First-principles data

crystal, space group, system, measured, method, result
tetragonal Al2Sr3O6, I4/mmm, -, Al2Sr3O6 (Pa-3): band gap 6.3 eV, PBEsol+D3(BJ), calculated minimum direct energy gap 2.084 eV
tetragonal TbNaO2, I4_1/amd, "biaxial ε∥ = +0.5%, (001) plane", -, r2SCAN, lowest zone-centre optic mode frequency (negative when imaginary) 84.56 cm-1
trigonal Nb3SBr3Cl4, P3m1, -, -, r2SCAN+rVV10, barycentre of the filled part of the Cl 3p band referenced to the valence band edge Ev -3.83 eV
K6CoSe4, P63mc, -, -, r2SCAN+rVV10, per-axis rms displacement of K atoms from equilibrium at 298 K 0.156 Å; per-axis rms displacement of Co atoms from equilibrium at 298 K 0.120 Å; per-axis rms displacement of Se atoms from equilibrium at 298 K 0.131 Å